- Rb₂ThSi₃O₉ (P6₃/m, #176): r²SCAN energy above hull 0.0 meV/atom, cohesive energy 6.25 eV/atom, density 4.25 g/cm³, formation energy with spin-orbit coupling -3.120 eV/atom
- RbLiPtBr₆ (P312, #149): r2SCAN+rVV10 energy above hull 83 meV/atom, cohesive energy 2.95 eV/atom, density 4.36 g/cm³, formation energy with spin-orbit coupling -1.002 eV/atom